First-principles data

## MnAu5 (space group Cmmm)
r2SCAN meta-GGA results
energy above hull (E_hull): 16 meV atom⁻¹
cohesive energy E_c: 3.54 eV/atom
D(E_F): 0.33 per eV per atom
Sommerfeld parameter γ from the bare DOS at E_F: 4.68 mJ/(mol K²)
mass per unit volume: 16.72 g/cm3
ΔE_f with SOC: -0.157 eV/atom

## YCo4Zn8 (space group I4/mmm)
r2SCAN meta-GGA results
energy above hull (E_hull): 27 meV atom⁻¹
cohesive energy E_c: 2.85 eV/atom
D(E_F): 0.39 per eV per atom
Sommerfeld parameter γ from the bare DOS at E_F: 12.0 mJ/(mol K²)
mass per unit volume: 7.74 g/cm3

## Y2Ni16Al (space group R3m)
r2SCAN meta-GGA results
energy above hull (E_hull): 31 meV atom⁻¹
cohesive energy E_c: 4.78 eV/atom
D(E_F): 1.00 per eV per atom
Sommerfeld parameter γ from the bare DOS at E_F: 44.6 mJ/(mol K²)
mass per unit volume: 8.10 g/cm3

## Ca2Au7Zn12 (space group P-3)
r2SCAN meta-GGA results
energy above hull (E_hull): 31 meV atom⁻¹
cohesive energy E_c: 2.52 eV/atom
D(E_F): 0.31 per eV per atom
Sommerfeld parameter γ from the bare DOS at E_F: 15.3 mJ/(mol K²)
mass per unit volume: 9.77 g/cm3
ΔE_f with SOC: -0.352 eV/atom

## TiNb6Pt (space group Amm2)
r2SCAN meta-GGA results
energy above hull (E_hull): 51 meV atom⁻¹
cohesive energy E_c: 6.36 eV/atom
D(E_F): 0.96 per eV per atom
Sommerfeld parameter γ from the bare DOS at E_F: 18.16 mJ/(mol K²)
mass per unit volume: 9.62 g/cm3
ΔE_f with SOC: -0.241 eV/atom

## CaCoIrGe2 (space group I-4m2)
r2SCAN meta-GGA results
energy above hull (E_hull): 7 meV atom⁻¹
cohesive energy E_c: 4.90 eV/atom
D(E_F): 0.30 per eV per atom
Sommerfeld parameter γ from the bare DOS at E_F: 3.55 mJ/(mol K²)
mass per unit volume: 8.50 g/cm3
ΔE_f with SOC: -0.553 eV/atom

## Sr3InO (space group Pm-3m)
r²SCAN+rVV10 results
energy above hull (E_hull): 0.0 meV atom⁻¹
cohesive energy E_c: 3.76 eV/atom
D(E_F): 0.37 per eV per atom
Sommerfeld parameter γ from the bare DOS at E_F: 4.40 mJ/(mol K²)
mass per unit volume: 4.71 g/cm3

## Co2NiRh5 (space group I4/mmm)
r2SCAN meta-GGA results
energy above hull (E_hull): 41 meV atom⁻¹
cohesive energy E_c: 5.14 eV/atom
D(E_F): 0.86 per eV per atom
Sommerfeld parameter γ from the bare DOS at E_F: 16.24 mJ/(mol K²)
mass per unit volume: 11.07 g/cm3

## EuCr2B6 (space group Immm)
r2SCAN meta-GGA results
energy above hull (E_hull): 2 meV atom⁻¹
cohesive energy E_c: 5.62 eV/atom
D(E_F): 0.38 per eV per atom
Sommerfeld parameter γ from the bare DOS at E_F: 8.10 mJ/(mol K²)
mass per unit volume: 6.36 g/cm3

## TiFePd14 (space group P4/mmm)
r2SCAN meta-GGA results
energy above hull (E_hull): 26 meV atom⁻¹
cohesive energy E_c: 4.40 eV/atom
D(E_F): 0.84 per eV per atom
Sommerfeld parameter γ from the bare DOS at E_F: 31.5 mJ/(mol K²)
mass per unit volume: 11.2 g/cm3

## La3FeBi (space group Pm-3m)
r²SCAN+rVV10 results
energy above hull (E_hull): 138 meV atom⁻¹
cohesive energy E_c: 4.45 eV/atom
D(E_F): 0.72 per eV per atom
Sommerfeld parameter γ from the bare DOS at E_F: 8.50 mJ/(mol K²)
mass per unit volume: 7.91 g/cm3
ΔE_f with SOC: -0.403 eV/atom

## Pd2SbO6 (space group P42/mnm)
r2SCAN meta-GGA results
energy above hull (E_hull): 0.0 meV atom⁻¹
cohesive energy E_c: 3.95 eV/atom
D(E_F): 0.20 per eV per atom
Sommerfeld parameter γ from the bare DOS at E_F: 4.32 mJ/(mol K²)
mass per unit volume: 7.07 g/cm3
ΔE_f with SOC: -0.866 eV/atom

## La2Pt4AuGa3 (space group P-4m2)
r2SCAN meta-GGA results
energy above hull (E_hull): 27 meV atom⁻¹
cohesive energy E_c: 5.24 eV/atom
D(E_F): 0.35 per eV per atom
Sommerfeld parameter γ from the bare DOS at E_F: 8.3 mJ/(mol K²)
mass per unit volume: 12.3 g/cm3
ΔE_f with SOC: -0.971 eV/atom

## Y3Mg2Pd2CuAl (space group Amm2)
r2SCAN meta-GGA results
energy above hull (E_hull): 5 meV atom⁻¹
cohesive energy E_c: 4.11 eV/atom
D(E_F): 0.66 per eV per atom
Sommerfeld parameter γ from the bare DOS at E_F: 14.04 mJ/(mol K²)
mass per unit volume: 5.47 g/cm3

## Ti3Cu4Sn2 (space group P-62m)
r2SCAN meta-GGA results
energy above hull (E_hull): 103 meV atom⁻¹
cohesive energy E_c: 4.15 eV/atom
D(E_F): 0.60 per eV per atom
Sommerfeld parameter γ from the bare DOS at E_F: 12.60 mJ/(mol K²)
mass per unit volume: 7.39 g/cm3
ΔE_f with SOC: -0.133 eV/atom

## VZn3 (space group P4/mmm)
r2SCAN meta-GGA results
energy above hull (E_hull): 0.0 meV atom⁻¹
cohesive energy E_c: 2.38 eV/atom
D(E_F): 0.40 per eV per atom
Sommerfeld parameter γ from the bare DOS at E_F: 3.76 mJ/(mol K²)
mass per unit volume: 7.38 g/cm3

## vanadium ditelluride (VTe2) (space group C2/m)
r²SCAN+rVV10 results
energy above hull (E_hull): 85 meV atom⁻¹
cohesive energy E_c: 3.78 eV/atom
D(E_F): 0.47 per eV per atom
Sommerfeld parameter γ from the bare DOS at E_F: 3.36 mJ/(mol K²)
mass per unit volume: 6.56 g/cm3
ΔE_f with SOC: -0.460 eV/atom

## Rb3Zn2F9 (space group R-3c)
r2SCAN meta-GGA results
energy above hull (E_hull): 42 meV atom⁻¹
cohesive energy E_c: 3.36 eV/atom
D(E_F): 0.70 per eV per atom
Sommerfeld parameter γ from the bare DOS at E_F: 23.2 mJ/(mol K²)
mass per unit volume: 4.21 g/cm3

## Fe2NiCu (space group Pmmm)
r2SCAN meta-GGA results
energy above hull (E_hull): 70 meV atom⁻¹
cohesive energy E_c: 4.46 eV/atom
D(E_F): 0.48 per eV per atom
Sommerfeld parameter γ from the bare DOS at E_F: 4.56 mJ/(mol K²)
mass per unit volume: 8.49 g/cm3

## La2Ir7Al12 (space group P-6)
r2SCAN meta-GGA results
energy above hull (E_hull): 17 meV atom⁻¹
cohesive energy E_c: 5.73 eV/atom
D(E_F): 0.20 per eV per atom
Sommerfeld parameter γ from the bare DOS at E_F: 9.9 mJ/(mol K²)
mass per unit volume: 9.32 g/cm3
ΔE_f with SOC: -0.920 eV/atom

## CsRhNpS3 (space group P21/m)
r²SCAN+rVV10 results
energy above hull (E_hull): 75 meV atom⁻¹
cohesive energy E_c: 4.86 eV/atom
D(E_F): 0.45 per eV per atom
Sommerfeld parameter γ from the bare DOS at E_F: 6.36 mJ/(mol K²)
mass per unit volume: 5.70 g/cm3
ΔE_f with SOC: -1.392 eV/atom

## LaPt2CuAl (space group I-4m2)
r2SCAN meta-GGA results
energy above hull (E_hull): 59 meV atom⁻¹
cohesive energy E_c: 5.48 eV/atom
D(E_F): 0.41 per eV per atom
Sommerfeld parameter γ from the bare DOS at E_F: 4.80 mJ/(mol K²)
mass per unit volume: 10.79 g/cm3
ΔE_f with SOC: -0.903 eV/atom

## HfIrPdGa (space group F-43m)
r2SCAN meta-GGA results
energy above hull (E_hull): 84 meV atom⁻¹
cohesive energy E_c: 5.89 eV/atom
D(E_F): 0.50 per eV per atom
Sommerfeld parameter γ from the bare DOS at E_F: 4.68 mJ/(mol K²)
mass per unit volume: 14.23 g/cm3
ΔE_f with SOC: -0.780 eV/atom

## Au7Ga5 (space group P-1)
r2SCAN meta-GGA results
energy above hull (E_hull): 84 meV atom⁻¹
cohesive energy E_c: 3.29 eV/atom
D(E_F): 0.27 per eV per atom
Sommerfeld parameter γ from the bare DOS at E_F: 7.7 mJ/(mol K²)
mass per unit volume: 13.53 g/cm3
ΔE_f with SOC: -0.113 eV/atom